Simulation summary

r²SCAN+rVV10 run on MgMoO4 [Cmcm, No. 63] finished: net spin moment = 0.00 μB per atom